Computed values

We ran PBEsol with the coupling to phonons on NaPdH₂ (P4/mmm) and found that its Sommerfeld coefficient γ is 1.61 mJ/(mol K²).
When Li₂SnSe₃ (Cc) is calculated with r²SCAN+rVV10, the net moment is 0.00 μB per atom.
When CsNbCl₃ (P6₃/mmc) is calculated with r²SCAN+rVV10, the calculated least direct gap is 1.53 eV.
We ran scattering in proportion to the density of states in r²SCAN with spin-orbit coupling on SrCaGe (Pnma) (temperature: 900, doping: 20) and found that its Seebeck coefficient with 10²⁰ electrons per cm³ at 900 K, with scattering in proportion to the density of states is -84 μV/K and its Seebeck coefficient with 10²⁰ holes per cm³ at 900 K, with scattering in proportion to the density of states is 257 μV/K.